First-principles data

We ran DFT-HSE06 on a neutral Ti monovacancy (next to 2 Al and 10 Ti) in cubic Ti7Al (#225) (32-site supercell) and found that its density of states within about 0.4 eV of the Fermi level is 0.959 states/eV per atom. When neutral Sb on the As site (site 3 of 3) in monoclinic In4Ga2As3Sb3 (#6) (24-site supercell) is calculated with r2SCAN+SOC, the density of states within about 0.4 eV of the Fermi level is 0.043 states/eV per atom. We ran HSE06+D3(BJ) on As (P-3m1) and found that its density of states within about 0.4 eV of the Fermi level is 0.125 states/eV per atom and its highest zone-centre vibration of the computed cell is 308.4 cm⁻¹. When tetragonal Sc4GeSe3 (#139) is calculated with DFT-HSE06, the density of states within about 0.4 eV of the Fermi level is 0.332 states/eV per atom. When Mn2V3AlS8 (R-3m) is calculated with DFT (LDA), the density of states within about 0.4 eV of the Fermi level is 0.609 states/eV per atom, the spin polarisation near the Fermi level is -85.91 % and the largest spin moment on one atom is 4.426 μB. When Sb substituting for Si (site 2 of 2) in rhombohedral Ti2Si2MoC5 (#160) (1 out of 8) is calculated with HSE12s, the density of states within about 0.4 eV of the Fermi level is 0.210 states/eV per atom. When a neutral Pu monovacancy in orthorhombic PuWC2 (#62) (32-site supercell) is calculated with PBEsol+SOC, the density of states within about 0.4 eV of the Fermi level is 1.048 states/eV per atom, the net spin moment of the cell is 3.399 μB, the largest spin moment on one atom is 3.224 μB and the largest orbital moment on one atom, in size is 1.982 μB. When trigonal Hf2Zr3CrN6 (#164) is calculated with r2SCAN+rVV10, the density of states within about 0.4 eV of the Fermi level is 0.310 states/eV per atom, the spin polarisation near the Fermi level is -8.05 % and the largest spin moment on one atom is 2.232 μB.